Calculated properties

Compound	Symmetry	Method	Remark	Result
CdIn₂Te₃Se	P1	r2SCAN+rVV10	-	volume of the unit cell 235.4 Å³; number of atoms in the cell 7; volume per atom 33.63 Å³
Mo2ZnC	R-3m	HSE06	-	unit-cell volume (hexagonal axes, Z = 3) 158.9 Å³
Ba₅As₃	P6₃/mcm	MACE-MPA-0 (machine-learned potential)	-	volume of the unit cell 610.4 Å³; number of formula units Z 2
ordered Ga₀.₆₂₅Al₀.₃₇₅N	R3m	r2SCAN	-	conventional cell volume (hexagonal axes) 530.5 Å³; number of atoms in the cell 48; volume per atom 11.05 Å³
NbAg₂	P6/mmm	vdW-DF	-	cell volume V (Z = 1) 54.89 Å³
TaNbSe8	P422	PBE	-	volume of the unit cell 232.0 Å³; number of atoms in the cell 10
Lu₂Be₂SiO₇	P4̄2₁m	r2SCAN	-	cell volume 243.8 Å³; number of formula units Z 2
inverse Heusler Mn₂CoSi	-	PBE	doubtful	conventional cell volume (Z = 4) 177.3 Å³
chalcopyrite copper aluminium diselenide	-	PBEsol	-	volume of the conventional unit cell 341.4 Å³; number of atoms in the cell 16
CrCuTe4	P2/m	r2SCAN+rVV10	-	cell volume V (6 atoms) 156.7 Å³
GeSe	Cmc21	r2SCAN+D4	-	unit-cell volume (8 atoms) 193.4 Å³
SrTaIr	P4/nmm	r2SCAN	-	unit-cell volume (Z = 2) 154.1 Å³
CaFeTaO₅	C2/c	PBE+U	-	unit cell volume 440.6 Å³; number of atoms in the cell 32
Sr₂TiZrO₆	Fm3̄m	PBEsol	-	unit-cell volume 516.6 Å³; number of formula units Z 4
Nb₂IrCo₅	Amm2	MACE-MPA-0 (machine-learned potential)	-	unit cell volume (Z = 2) 203.9 Å³
CrKr₂F₁₀	R3̄m	r2SCANh	-	unit cell volume (hexagonal axes) 727.3 Å³; number of formula units Z 3